Simulation summary

| Formula | Symmetry | Functional | Result |
|---|---|---|---|
| Fe2CdKBr8 | #12 | r2SCAN+U+rVV10 | energy above hull 94 meV/atom; states at Fermi level 0.48 per eV per atom; unenhanced Sommerfeld coefficient 13.6 mJ/(mol K²); density 3.91 g/cm³ |
| Co15Mn2Sc2 | #166 | r2SCAN | energy above hull 38 meV/atom; cohesive energy 4.61 eV/atom; states at Fermi level 0.60 per eV per atom; unenhanced Sommerfeld coefficient 26.6 mJ/(mol K²); density 7.66 g/cm³ |
| CuK3F7 | #127 | r2SCAN | energy above hull 17 meV/atom; cohesive energy 3.48 eV/atom; states at Fermi level 0.61 per eV per atom; unenhanced Sommerfeld coefficient 15.8 mJ/(mol K²); density 3.16 g/cm³ |
| SnCuLa2S5 | #36 | r2SCAN | energy above hull 80 meV/atom; cohesive energy 4.86 eV/atom; states at Fermi level 0.29 per eV per atom; unenhanced Sommerfeld coefficient 6.12 mJ/(mol K²); density 5.21 g/cm³; formation energy with spin-orbit coupling -1.547 eV/atom |
| Co6ScAs4 | #187 | r2SCAN | energy above hull 58 meV/atom; cohesive energy 4.33 eV/atom; states at Fermi level 0.40 per eV per atom; unenhanced Sommerfeld coefficient 10.3 mJ/(mol K²); density 8.17 g/cm³ |
| NiAgAu2 | P4/mmm | r2SCAN | energy above hull 74 meV/atom; cohesive energy 3.57 eV/atom; states at Fermi level 0.29 per eV per atom; unenhanced Sommerfeld coefficient 2.72 mJ/(mol K²); density 14.84 g/cm³; formation energy with spin-orbit coupling 0.014 eV/atom |
| RuRhPt2 | P4mm | r2SCAN | energy above hull 0.0 meV/atom; cohesive energy 5.82 eV/atom; states at Fermi level 0.85 per eV per atom; unenhanced Sommerfeld coefficient 8.00 mJ/(mol K²); density 17.09 g/cm³; formation energy with spin-orbit coupling -0.037 eV/atom |
| AlPd4Mn3 | #139 | r2SCAN | energy above hull 28 meV/atom; cohesive energy 4.32 eV/atom; states at Fermi level 0.30 per eV per atom; unenhanced Sommerfeld coefficient 5.68 mJ/(mol K²); density 8.73 g/cm³ |
| NaAuGeTe3 | P21/m | r2SCAN+rVV10 | energy above hull 52 meV/atom; cohesive energy 3.06 eV/atom; states at Fermi level 0.18 per eV per atom; unenhanced Sommerfeld coefficient 2.52 mJ/(mol K²); density 6.35 g/cm³; formation energy with spin-orbit coupling -0.308 eV/atom |
| Pt2RhNi | #123 | r2SCAN | energy above hull 20 meV/atom; cohesive energy 5.44 eV/atom; states at Fermi level 1.17 per eV per atom; unenhanced Sommerfeld coefficient 11.04 mJ/(mol K²); density 16.46 g/cm³; formation energy with spin-orbit coupling -0.070 eV/atom |
| Rh9Y2Sr | #166 | r2SCAN | energy above hull 0.0 meV/atom; cohesive energy 5.39 eV/atom; states at Fermi level 0.97 per eV per atom; unenhanced Sommerfeld coefficient 27.4 mJ/(mol K²); density 9.47 g/cm³ |
| Zr5As2Te4 | #166 | r2SCAN+rVV10 | energy above hull 12 meV/atom; cohesive energy 5.35 eV/atom; states at Fermi level 0.28 per eV per atom; unenhanced Sommerfeld coefficient 7.4 mJ/(mol K²); density 6.91 g/cm³; formation energy with spin-orbit coupling -1.164 eV/atom |
| Sn4PdP2 | #10 | r2SCAN+rVV10 | energy above hull 31 meV/atom; cohesive energy 3.81 eV/atom; states at Fermi level 0.25 per eV per atom; unenhanced Sommerfeld coefficient 4.13 mJ/(mol K²); density 6.12 g/cm³; formation energy with spin-orbit coupling -0.176 eV/atom |
| Co8EuP5 | #59 | r2SCAN | energy above hull 4 meV/atom; cohesive energy 4.68 eV/atom; states at Fermi level 0.36 per eV per atom; unenhanced Sommerfeld coefficient 12.0 mJ/(mol K²); density 7.65 g/cm³ |
| Ir2RhTi3 | #65 | r2SCAN | energy above hull 26 meV/atom; cohesive energy 6.51 eV/atom; states at Fermi level 0.99 per eV per atom; unenhanced Sommerfeld coefficient 13.98 mJ/(mol K²); density 11.79 g/cm³; formation energy with spin-orbit coupling -0.885 eV/atom |
| MnPS | #31 | r2SCAN | energy above hull 210 meV/atom; cohesive energy 3.73 eV/atom; states at Fermi level 0.33 per eV per atom; unenhanced Sommerfeld coefficient 2.31 mJ/(mol K²); density 3.75 g/cm³ |
| MnHg2CsI8 | #2 | r2SCAN+U+rVV10 | energy above hull 76 meV/atom; states at Fermi level 0.55 per eV per atom; unenhanced Sommerfeld coefficient 15.5 mJ/(mol K²); density 5.44 g/cm³; formation energy with spin-orbit coupling -0.620 eV/atom |
| C15b Laves phase SnCu4Mg | - | r2SCAN | energy above hull 0.0 meV/atom; cohesive energy 3.54 eV/atom; states at Fermi level 0.14 per eV per atom; unenhanced Sommerfeld coefficient 1.98 mJ/(mol K²); density 7.73 g/cm³; formation energy with spin-orbit coupling -0.117 eV/atom |
| ULi2SeS2 | #12 | r2SCAN | energy above hull 0.0 meV/atom; cohesive energy 4.48 eV/atom; states at Fermi level 0.11 per eV per atom; unenhanced Sommerfeld coefficient 1.56 mJ/(mol K²); density 5.17 g/cm³; formation energy with spin-orbit coupling -1.642 eV/atom |
| InPt6Ti | #123 | r2SCAN | energy above hull 0.0 meV/atom; cohesive energy 5.87 eV/atom; states at Fermi level 0.53 per eV per atom; unenhanced Sommerfeld coefficient 9.92 mJ/(mol K²); density 17.74 g/cm³; formation energy with spin-orbit coupling -0.695 eV/atom |
| Pd2BiAs | P21/c | r2SCAN | energy above hull 25 meV/atom; cohesive energy 3.64 eV/atom; states at Fermi level 0.44 per eV per atom; unenhanced Sommerfeld coefficient 4.12 mJ/(mol K²); density 10.43 g/cm³; formation energy with spin-orbit coupling -0.276 eV/atom |
| GaMo2 | #139 | r2SCAN | energy above hull 102 meV/atom; cohesive energy 4.78 eV/atom; states at Fermi level 0.84 per eV per atom; unenhanced Sommerfeld coefficient 5.91 mJ/(mol K²); density 9.48 g/cm³ |
| GaIrRhCa2 | #44 | r2SCAN | energy above hull 4 meV/atom; cohesive energy 4.56 eV/atom; states at Fermi level 0.35 per eV per atom; unenhanced Sommerfeld coefficient 4.10 mJ/(mol K²); density 7.27 g/cm³; formation energy with spin-orbit coupling -0.632 eV/atom |
| NiRb2Br4Cl2 | #139 | r2SCAN+U+rVV10 | energy above hull 132 meV/atom; states at Fermi level 0.31 per eV per atom; unenhanced Sommerfeld coefficient 6.66 mJ/(mol K²); density 4.14 g/cm³ |